Simulation summary

| Compound | Symmetry | Theory | Result |
|---|---|---|---|
| AsGaInSb | P3m1 | r2SCAN+rVV10 | unit cell volume 113.9 Å³; number of atoms in the cell 4 |
| Ag2AlHgSc4 | R-3m | PET-OMat-S (machine-learned potential) | cell volume (hexagonal axes, Z = 3) 495.3 Å³ |
| SSe2Sn3 | Cmmm | DFT-LDA | unit-cell volume (Z = 4) 597.7 Å³ |
| GeHfO8Si2 | P2/m | GGA-PBEsol | unit-cell volume 113.2 Å³; number of formula units Z 1 |
| Lu3InC6N12 | R3 | r2SCAN meta-GGA | unit cell volume (hexagonal axes, Z = 3) 985.1 Å³ |
| tetragonal Cu3S4Sn | - | HSE06+D3 | volume of the unit cell 298.2 Å³; number of atoms in the cell 16 |
| MgNaP | P4/nmm | PET-MAD-S 1.6 (machine-learned potential) | unit-cell volume 127.4 Å³; number of atoms in the cell 6; volume per atom 21.23 Å³ |
| Pb2STe | R-3m | optB88-vdW | volume of the unit cell (hexagonal axes) 385.9 Å³; number of formula units Z 3; volume per atom 32.16 Å³ |
| Ru2W | P-3m1 | PET-OMat-S (machine-learned potential) | unit cell volume (3 atoms) 44.72 Å³ |
| BaSrAu2P2 | P-3m1 | HSE06 hybrid DFT | cell volume 146.1 Å³; number of formula units Z 1; volume per atom 24.34 Å³ |
| C11H16O3 | C2221 | r2SCAN+rVV10 | unit cell volume 907.2 Å³; number of atoms in the cell 120 |
| CeCuGe | P6_3/mmc | PET-OMat-S (machine-learned potential) | volume of the conventional unit cell 123.5 Å³; number of formula units Z 2 |
| Pt3Si4W | Pm | PET-OMAD-S (machine-learned potential) | cell volume V (Z = 1) 118.6 Å³ |
| GeO4Si | P-3m1 | rigid-ion Morse (force field) | conventional cell volume 226.8 Å³; number of formula units Z 2 |
| Mo3WZr2 | R-3m | PET-OMat-S (machine-learned potential) | cell volume V (hexagonal axes) 332.6 Å³; number of atoms in the cell 18; volume per atom 18.48 Å³ |
| CsSbSe4Sr | P2_1/m | r2SCAN+rVV10 | unit cell volume (Z = 2) 484.7 Å³ |